Simulation summary

## orthorhombic CoZnIn (#47)
r²SCAN results
formation enthalpy: 0.04 eV atom⁻¹

## Y2Se2S (Cmcm), electrons
HSE06 with spin–orbit coupling results
600 K Seebeck coefficient when doped to 1e+18 carriers per cubic centimeter: -510 μV K⁻¹
600 K Seebeck coefficient when doped to 1e+19 carriers per cubic centimeter: -314 μV K⁻¹
600 K Seebeck coefficient when doped to 1e+20 carriers per cubic centimeter: -136 μV K⁻¹

## YAu2Zn6 (P4/mmm)
r²SCAN results
principal EFG component V_zz at the Y site: 7.16 ×10²¹ V/m²
yttrium electric field gradient (EFG) asymmetry parameter: 0.00

## MoPt (P4/mmm)
r²SCAN results
volume scaling exponent of the magnetic moment: 5.06
bulk modulus: 283 GPa

## (105) tetragonal Fe4CoAl5 surface (#123)
r²SCAN results
work function: 4.59 eV

## Pb3ZrTi2O9 (Pmm2), holes
r²SCAN with spin–orbit coupling results
600 K Seebeck coefficient when doped to 1e+18 carriers per cubic centimeter: 586 μV K⁻¹
600 K Seebeck coefficient when doped to 1e+19 carriers per cubic centimeter: 389 μV K⁻¹
600 K Seebeck coefficient when doped to 1e+20 carriers per cubic centimeter: 200 μV K⁻¹
600 K Seebeck coefficient when doped to 1e+21 carriers per cubic centimeter: 60 μV K⁻¹

## amorphous In2O3, hydrogen on the oxygen site, average over sites, Fermi level at the valence band maximum, referenced to the H2 and O2 molecules
HSE06 results
remark: this method failed its lab check; a learned potential made the glass
ΔH_f of the defect, charge state +1: 0.25 eV

## monoclinic ZnCoF5 (#15)
r²SCAN+U results
Bader volume averaged over Zn sites: 8.7 Å³
Bader volume averaged over Co sites: 7.3 Å³
Bader volume averaged over F sites: 13.8 Å³

## triclinic YPS4 (#2)
r²SCAN+rVV10 results
1D u_rms(Y) at 298 K: 0.124 Å
1D u_rms(P) at 298 K: 0.114 Å
1D u_rms(S) at 298 K: 0.129 Å

## monoclinic AsSeI (#14), 300 K
r²SCAN+rVV10 results
lattice thermal conductivity κ_L: 1.1 W/m·K
k_L (no isotope scattering): 1.1 W/m·K
lattice contribution to the thermal conductivity with 100 nm grains: 0.92 W/m·K
lattice contribution to the thermal diffusivity: 0.83 mm²/s
constant-volume heat capacity: 1.33 MJ/(m³ K)
anharmonic linewidth/frequency (heat-capacity-weighted, %): 1.9

## monoclinic TlPbCuGeO4 (#14)
r²SCAN+U results
elastic shear modulus: 11 GPa
Young's modulus (Y): 28 GPa

## amorphous Se-Si (34 at.% Si, balance Se)
r²SCAN+rVV10 results
remark: a learned potential made the glass
ε_∞: 4.57
static dielectric constant (electronic + ionic): 6.02

## hexagonal TiPtSi (#189)
r²SCAN results
formation enthalpy: -1.03 eV atom⁻¹

## Ca3(PO4)2 (R-3m), (0001) surface, ending in Ca over 3 O, from the bulk band edges
HSE06 results
CBM depth below vacuum: -1.88 eV

## (100) melilite-type Ba2CuGe2O7 surface, film thickness 12.7 Å
r²SCAN+rVV10 results
CBM depth below vacuum: 3.78 eV

## LaPdGe (I41md)
r²SCAN results
λ_dip (reflectance): 520 nm
reflectance at the dip minimum: 37 %